Calculated properties

Within HSE06+SOC, electrons in Bi3Mg2Sb3O14 in R-3m is found to have a highest power factor over relaxation time (300 K) of 7.4 ×10¹⁰ W/(m K² s), a highest power factor over relaxation time (600 K) of 15 ×10¹⁰ W/(m K² s) and a highest power factor over relaxation time (900 K) of 21 ×10¹⁰ W/(m K² s).